First-principles data

Within PBE0, brannerite CeTi₂O₆ is found to have a volume of the unit cell (18 atoms) of 220.9 Å³. Within DFT-r2SCAN, hexagonal calcium copper antimonide (CaCuSb) in P6₃/mmc is found to have a volume of the unit cell of 139.9 Å³, a number of atoms in the cell of 6 and a volume per atom of 23.32 Å³.